1. GdBr₃·6H₂O (P2/c): r2SCAN+rVV10 E_above_hull 0.0 meV per atom, cohesive energy per atom 3.76 eV per atom, mass density 3.18 g cm⁻³
2. C$_{5}$H$_{6}$O$_{4}$Zn (No. 13): r2SCAN+rVV10 E_above_hull 105 meV per atom, cohesive energy per atom 4.81 eV per atom, mass density 2.22 g cm⁻³
3. KCrP2Se3S4 (C2): r2SCAN+rVV10 E_above_hull 5 meV per atom, cohesive energy per atom 3.55 eV per atom, mass density 3.12 g cm⁻³
4. BaTiF$_{6}$ (barium hexafluorotitanate) (No. 166): DFT (r2SCAN) E_above_hull 0.0 meV per atom, cohesive energy per atom 5.47 eV per atom, mass density 4.34 g cm⁻³
5. TiCu$_{2}$S$_{3}$ (No. 36): DFT (r2SCAN) E_above_hull 48 meV per atom, cohesive energy per atom 4.43 eV per atom, mass density 4.04 g cm⁻³
6. C$_{12}$H$_{12}$Br$_{2}$CuN$_{2}$O$_{3}$ (No. 2): r2SCAN+rVV10 E_above_hull 309 meV per atom, cohesive energy per atom 4.74 eV per atom, mass density 2.35 g cm⁻³
7. AuZnRbS$_{2}$ (No. 67): r2SCAN+rVV10 E_above_hull 9 meV per atom, cohesive energy per atom 3.39 eV per atom, mass density 5.62 g cm⁻³, formation energy with SOC -0.885 eV per atom
8. TcHgBr$_{4}$ (No. 2): r2SCAN+rVV10 E_above_hull 25 meV per atom, cohesive energy per atom 2.71 eV per atom, mass density 5.72 g cm⁻³, formation energy with SOC -0.486 eV per atom
9. Sr$_{6}$N$_{3}$BrF$_{2}$ (No. 164): DFT (r2SCAN) E_above_hull 6 meV per atom, cohesive energy per atom 4.23 eV per atom, mass density 4.60 g cm⁻³
10. Ti$_{4}$Cr$_{2}$Ra$_{2}$O$_{13}$ (No. 12): r2SCAN+U E_above_hull 0.0 meV per atom, mass density 5.87 g cm⁻³, formation energy with SOC -3.107 eV per atom
11. AgTl$_{3}$Rb$_{2}$Br$_{6}$ (No. 12): r2SCAN+rVV10 E_above_hull 48 meV per atom, cohesive energy per atom 2.90 eV per atom, mass density 5.50 g cm⁻³, formation energy with SOC -1.126 eV per atom
12. Rb2AsI5 (I4mm): r2SCAN+rVV10 E_above_hull 41 meV per atom, cohesive energy per atom 2.44 eV per atom, mass density 4.09 g cm⁻³, formation energy with SOC -0.926 eV per atom
13. ordered Cs$_{0.4}$Rb$_{0.6}$H (No. 12): r2SCAN+rVV10 E_above_hull 27 meV per atom, cohesive energy per atom 1.83 eV per atom, mass density 3.07 g cm⁻³
14. UCl3F (C2/m): r2SCAN+rVV10 E_above_hull 23 meV per atom, cohesive energy per atom 4.80 eV per atom, mass density 5.17 g cm⁻³, formation energy with SOC -2.638 eV per atom
15. C22H44N2O4 (P-1): r2SCAN+rVV10 E_above_hull 72 meV per atom, cohesive energy per atom 4.36 eV per atom, mass density 1.22 g cm⁻³
16. TiPb$_{2}$F$_{8}$ (No. 12): DFT (r2SCAN) E_above_hull 0.0 meV per atom, cohesive energy per atom 4.67 eV per atom, mass density 5.80 g cm⁻³, formation energy with SOC -3.025 eV per atom
17. RaSr3I8 (R-3m): r2SCAN+rVV10 E_above_hull 52 meV per atom, cohesive energy per atom 3.52 eV per atom, mass density 4.37 g cm⁻³, formation energy with SOC -1.905 eV per atom
18. TbLiCs$_{2}$Cl$_{6}$ (No. 225): r2SCAN+rVV10 (remark: 4f levels left out) E_above_hull 0.0 meV per atom, mass density 3.80 g cm⁻³
19. TaAm$_{2}$ScO$_{7}$ (No. 74): DFT (r2SCAN) E_above_hull 0.0 meV per atom, cohesive energy per atom 6.74 eV per atom, mass density 9.41 g cm⁻³, formation energy with SOC -3.446 eV per atom
20. NpPb$_{2}$TlBr$_{8}$ (No. 10): r2SCAN+U E_above_hull 47 meV per atom, mass density 5.39 g cm⁻³
21. NaErWMoO8 (I-4): DFT (r2SCAN) (remark: 4f levels left out) E_above_hull 0.0 meV per atom, mass density 6.69 g cm⁻³, formation energy with SOC -2.685 eV per atom
22. HfCu$_{2}$SeS$_{2}$ (No. 12): DFT (r2SCAN) E_above_hull 24 meV per atom, cohesive energy per atom 4.72 eV per atom, mass density 6.40 g cm⁻³, formation energy with SOC -0.955 eV per atom
23. InY$_{3}$Na$_{4}$Se$_{8}$ (No. 166): r2SCAN+rVV10 E_above_hull 18 meV per atom, cohesive energy per atom 4.34 eV per atom, mass density 4.62 g cm⁻³
24. C10H12O4 (P-1): r2SCAN+rVV10 E_above_hull 228 meV per atom, cohesive energy per atom 4.80 eV per atom, mass density 1.42 g cm⁻³